DFT results

DFT (r2SCAN) run on HoGa [Cmcm] finished: formation energy = -0.75 eV/atom
DFT (r2SCAN) run on B0.967Ir0.033As [F-43m, no. 216], random alloy finished: formation energy = -0.06 eV/atom
r2SCAN+rVV10 run on C2H2CuN3 [P-1, no. 2] finished: formation energy = 0.06 eV/atom
DFT (r2SCAN) run on LuAgS2 [C2] finished: formation energy = -1.53 eV/atom